Calculated properties

PBE+D2 run on theophrastite (H₂NiO₂) (remark: other calculations of this phase find no net moment) finished: total spin moment per formula unit = 2.0 μB
r²SCAN+rVV10 run on tetragonal RuAl₂ (I4/mmm) finished: net moment per formula unit = 0.00 μB
PBE run on B2 iron rhodium (Pm-3m) finished: magnetic moment per formula unit = 4.22 μB
r2SCAN run on MnCu3As2 (P4/nmm) finished: magnetic moment = 0.00 μB per formula unit
r²SCAN+rVV10 run on GdNb2O6 (P-1) finished: magnetic moment per formula unit = 0.00 μB
r²SCAN+rVV10 run on monoclinic potassium tellurite (P2₁/c) finished: total spin moment = 0.00 μB per formula unit
r2SCAN run on hexagonal Li₂ReRu₂Ir₃ (P-6m2) finished: magnetic moment = 0.00 μB/formula unit
optB86b-vdW run on orthorhombic Fe₄O₅ (Cmcm) finished: total magnetic moment per formula unit = 4.17 μB
r2SCAN run on hexagonal Ce₂Co₁₂Ge₇ (P-6) (remark: the magnetic order is undecided) finished: total magnetic moment per formula unit = 9.56 μB
r2SCAN run on orthorhombic CaMn₆Ga₄Sn₂ (Amm2) finished: total magnetic moment per formula unit = 0.00 μB
r²SCAN+U run on monoclinic Rb₂NaPuBr₆ (P2₁/c) finished: magnetic moment = 5.0 μB/formula unit
r²SCAN+rVV10 run on pyrite-type GeN₂ (Pa-3) finished: net magnetic moment = 0.00 μB per formula unit
BLYP run on orthorhombic Gd₄GaSbS₉ (Aea2) (remark: in its own antiferromagnetic order) finished: net magnetisation per formula unit = 0.00 μB
r²SCAN+D4 run on monoclinic Ta₂NbTe₆ (Cm) finished: total magnetic moment = 0.00 μB per formula unit
r2SCAN run on tetragonal Cu₂HgGa (P4/nmm) finished: net magnetisation = 0.00 μB per formula unit
r2SCAN run on tetragonal SrPdSnSe₂S₂ (P4/nbm) finished: total spin moment = 0.00 μB per formula unit
r²SCAN+rVV10 run on trigonal CsNa₂PrSb₂O₆ (P-3) (remark: 4f moments left out) finished: net moment per formula unit = 0.00 μB
r2SCAN run on Ga7B3 (P-1) finished: total spin moment = 0.00 μB/formula unit
r2SCAN run on orthorhombic GdMg₂Rh₅B₂ (Cmmm) finished: total spin moment per formula unit = 7.09 μB
r2SCAN run on orthorhombic yttrium hafnate (Ama2) finished: magnetic moment per formula unit = 0.00 μB
r2SCAN run on tetragonal CaY₄N₄ (I4/m) finished: net magnetic moment = 0.00 μB/formula unit
r2SCAN run on cubic MgEu (Pm-3m) (remark: other calculations of this phase find no net moment) finished: magnetic moment = 7.24 μB per formula unit
BEEF-vdW run on GdYO2 (P63/mmc) finished: total magnetic moment = 0.00 μB per formula unit
r2SCAN run on cubic K2SiF6 (Fm-3m) finished: magnetic moment per formula unit = 0.00 μB